First-principles data

## I41md TaP(101) on Ia-3 La2O3(110)
r²SCAN+rVV10 results
shortest interfacial contact distance: 1.91 Å
interface dipole potential step ΔV: 2.43 eV